DFT results

We ran hybrid DFT (HSE06) on SrLaFe2O6 (P21/m) and found that its maximum absolute local magnetic moment on Fe (atomic-sphere integration) is 3.79 μB and its maximum absolute local magnetic moment on O (atomic-sphere integration) is 0.12 μB.
When CsGdCrS3 (Cmcm) is calculated with r2SCAN+rVV10, the NN Cr–S separation is 2.34 Å, the NN Gd–S separation is 2.75 Å and the NN Cs–S separation is 3.57 Å.
When C4H10O6Zn (zinc(II) acetate dihydrate) (C2/c) is calculated with r2SCAN+rVV10, the hole effective mass along b is 8.8 m_0 and the effective hole mass along a direction tilted 2° from the c axis is 17 m_0.
We ran DFT (r2SCAN) on Pd2InS3 (P-3m1) and found that its bare Drude plasma energy is 2.72 eV, its minimum unscreened plasma energy over polarizations is 2.02 eV, its lowest-energy plasmon is 17.71 eV, its solar absorptivity of the opaque material is 50 %, its luminous transmittance T_lum for a 10 nm thin film is 31 % and its spectral width of the hyperbolic regime is 0.00 eV.
We ran r2SCAN+rVV10 on PtRhTe3 (P63mc) and found that its magnetic moment per atom is 0.00 μB/atom.
We ran DFT (r2SCAN) on ZnRuO4 (I-4) and found that its volume per atom is 19.1 Å3/atom.
We ran r2SCAN with HSE06 band edges on N_{O} in Sr2MgGe2O7 melilite (Wyckoff position 2c at (0, 0.5, 0.82)) and found that its (3+/2+) level relative to the valence band maximum is 0.04 eV, its (3+/2+) level's depth below the conduction band minimum is 5.45 eV, its (0/−) level relative to the valence band maximum is 2.41 eV and its (0/−) level's depth below the conduction band minimum is 3.08 eV.
When Mg5GaSn (P4/mmm) is calculated with DFT (r2SCAN), the ⟨q_Bader⟩(Mg) is 1.39 e, the ⟨q_Bader⟩(Ga) is -3.66 e and the ⟨q_Bader⟩(Sn) is -3.26 e.